Computed values

r2SCAN predicts that BaBe₂Si₂O₇ in No. 31 has a phonon frequency ω of the mode with the highest Raman intensity of 960 cm⁻¹, a strongest Raman peak area as % of total spectral area of 14, a scattering efficiency of the most intense Raman band of 10 ×10⁻⁹ per cm per sr, a Raman efficiency (total) of 74 ×10⁻⁹ per cm per sr and an average electronic dielectric constant of 2.90.

LAK predicts that HfTi2Cr in Immm has a density of states within about 0.2 eV of the Fermi energy of 1.028 states/eV per atom and an average electron speed at the Fermi level of 2.783 10⁵ m/s.

r2SCAN gives Ca₅MgZn₄ in No. 123 a real part ε_1 of the complex permittivity for 633 nm light of -6.2 and an absorptive part ε_2 of the complex permittivity for 633 nm light of 10.

r2SCAN+U predicts that K₂CdPu₃O₁₂ in No. 2 has a total magnetic moment per atom of 0.11 μB per atom.